Computed values

With PBEsol+DMFT, we obtain for the (110) surface plane of orthorhombic Co7Rh3 (space group Amm2) (3.9 Å thick film) a coefficient of the T-linear term in the electronic heat capacity of 269.7 mJ/(mol K²).
With r²SCAN, we obtain for monoclinic Al2Au3Mg2 (space group C2/m) an energy above the hull (EAH) of 69 meV atom⁻¹, an energy of cohesion of 3.47 eV atom⁻¹, a N(EF) of 0.32 per eV per atom, a Sommerfeld constant without mass enhancement of 5.25 mJ/(mol K²), a density of 9.09 g cm⁻³ and a formation energy E_f calculated with spin–orbit coupling (SOC) of -0.511 eV atom⁻¹.
With PET-OMAD-S (machine-learned potential), we obtain for cubic Al8PtPd3 (space group Pm-3m) a linear CTE α_avg (300 K) of 7.007 ppm/K, an average Grüneisen parameter at room temperature of 1.181, an isobaric heat capacity at room temperature of 274.6 J/(mol K) and a S at 298.15 K of 336.7 J/(mol K).
Calculations on orthorhombic YbLiAs (space group Pnma) with r²SCAN yield an energy above the hull (EAH) of 9 meV atom⁻¹, an energy of cohesion of 3.36 eV atom⁻¹, a N(EF) of 0.19 per eV per atom, a Sommerfeld constant without mass enhancement of 1.35 mJ/(mol K²), a density of 7.10 g cm⁻³ and a formation energy E_f calculated with spin–orbit coupling (SOC) of -1.183 eV atom⁻¹.
With r²SCAN, we obtain for orthorhombic Pt3ZnO6 (space group Cmmm) a lattice vibrational entropy at 50 K of 13 J/(mol K), a lattice vibrational entropy at 100 K of 48 J/(mol K), a lattice vibrational entropy at 200 K of 121 J/(mol K), a lattice vibrational entropy at 298 K of 186 J/(mol K), a lattice vibrational entropy at 600 K of 331 J/(mol K) and a lattice vibrational entropy at 1000 K of 452 J/(mol K).
Calculations on MgPd2Al2 (space group P4/mbm) with r²SCAN yield an energy above the hull (EAH) of 35 meV atom⁻¹, an energy of cohesion of 4.16 eV atom⁻¹, a N(EF) of 0.21 per eV per atom, a Sommerfeld constant without mass enhancement of 2.50 mJ/(mol K²) and a density of 6.15 g cm⁻³.
With r2SCAN, harmonic, we obtain for beta-SrBr2 (space group Fm-3m) an upper-to-lower edge frequency ratio of the lowest phonon band gap (r2SCAN, 1 if no gap) of 1, a DFT-r2SCAN zero point energy of 17.2 meV atom⁻¹ and a phonon entropy at 298 K calculated with r2SCAN of 141.3 J/(mol K). When SrBr2 (P4/n) is measured, the standard entropy is 141.4 J/(mol K) (298.15 K).
Calculations on orthorhombic ZnY6Te2 (space group Pnma) with r2SCAN+rVV10 yield an energy above the hull (EAH) of 0.0 meV atom⁻¹, an energy of cohesion of 4.45 eV atom⁻¹, a N(EF) of 0.57 per eV per atom, a Sommerfeld constant without mass enhancement of 12.06 mJ/(mol K²), a density of 5.54 g cm⁻³ and a formation energy E_f calculated with spin–orbit coupling (SOC) of -0.809 eV atom⁻¹.
With r²SCAN, we obtain for tetragonal Pt5Rh3 (space group P4/mmm) an energy above the hull (EAH) of 4 meV atom⁻¹, an energy of cohesion of 5.62 eV atom⁻¹, a N(EF) of 1.24 per eV per atom, a Sommerfeld constant without mass enhancement of 23.44 mJ/(mol K²), a density of 18.01 g cm⁻³ and a formation energy E_f calculated with spin–orbit coupling (SOC) of -0.024 eV atom⁻¹.
With r2SCAN+rVV10, we obtain for HfZrS4 (space group C2/m) an isochoric molar heat capacity at 50 K of 31.2 J/(mol K), an isochoric molar heat capacity at 100 K of 73.8 J/(mol K), an isochoric molar heat capacity at 200 K of 120.0 J/(mol K), an isochoric molar heat capacity at 298 K of 135.0 J/(mol K), an isochoric molar heat capacity at 600 K of 145.8 J/(mol K) and an isochoric molar heat capacity at 1000 K of 148.2 J/(mol K).
Calculations on tetragonal IrRh2Y3 (space group P4/mmm) with r²SCAN yield an energy above the hull (EAH) of 11 meV atom⁻¹, an energy of cohesion of 5.94 eV atom⁻¹, a N(EF) of 0.36 per eV per atom, a Sommerfeld constant without mass enhancement of 5.04 mJ/(mol K²), a density of 9.22 g cm⁻³ and a formation energy E_f calculated with spin–orbit coupling (SOC) of -0.864 eV atom⁻¹.
With r²SCAN, we obtain for WC-type ruthenium monoboride (RuB) a lattice vibrational entropy at 50 K of 0.8 J/(mol K), a lattice vibrational entropy at 100 K of 5.2 J/(mol K), a lattice vibrational entropy at 200 K of 18.6 J/(mol K), a lattice vibrational entropy at 298 K of 31.6 J/(mol K), a lattice vibrational entropy at 600 K of 61.0 J/(mol K) and a lattice vibrational entropy at 1000 K of 85.2 J/(mol K).